crystal  space group  theory  result
Ti3Mg2O8  P6_3mc  r2SCAN  average Bader charge of Mg 1.76 e; average Bader charge of Ti 2.33 e; average Bader charge of O -1.31 e
U3CrLi4S8  C2/m  r2SCAN  average Bader charge of Li 0.91 e; average Bader charge of Cr 1.21 e; average Bader charge of U 1.95 e; average Bader charge of S -1.34 e